First-principles data

r2SCAN+rVV10 predicts that HfTeS (No. 39) has a volume of the unit cell of 326.0 Å³, a number of formula units Z of 4 and a volume per atom of 27.17 Å³. HSE12 predicts that SrCaCoAl intermetallic (No. 8) has a conventional cell volume (Z = 2) of 234.2 Å³.